Calculations on Sn₃Nd₂Sb₅ (space group I4/mmm) with r²SCAN+rVV10 (remark: 4f levels left out) yield a calculated band gap E_g of 0.00 eV.
With HSE, we obtain for Ba2BiSbO6 (space group R-3) a calculated band gap E_g of 2.89 eV.
With HSE, we obtain for AuNaSe (space group I4/m) a calculated E_g^dir of 3.27 eV.
With r²SCAN+U, we obtain for SrCoTeO6 (space group P312) (remark: the magnetic order is undecided) a magnetic moment of 0.00 μB/atom.
With r²SCAN, we obtain for Hg₂AgAsCl₂ (space group I-42d) an electron density-of-states effective mass of 0.20 m₀, an effective electron mass m_n* in the direction of lowest mass of 0.20 m₀, a heaviest principal electron mass of 0.24 m₀, an energy separation to the next conduction band at the CBM of 2.76 eV, a hole density-of-states effective mass of 1.45 m₀ and a hole effective mass in the lightest direction of 1.49 m₀.
With r²SCAN, we obtain for Na2SrHgSb2 (space group Pmc21) a magnetic moment of 0.00 μB/atom.
Calculations on Na3LuI6 (space group C2) with r²SCAN+rVV10 yield a ρ of 4.54 g/cm^3, an energy relative to competing phases of 27 meV per atom and a cohesive energy per atom of 3.14 eV atom⁻¹.
Calculations on Cr₅SBr₈ (space group C2/m) with r²SCAN yield a V/N of 26.9 Å3/atom.